Calculated properties

According to PBEsol, KBaAu2 (space group Fm-3m, cubic) has a formation energy of -0.4 eV/atom.

At the PBE level, NiV2S4 (space group C2/m, monoclinic) shows a formation energy of -0.8 eV/atom.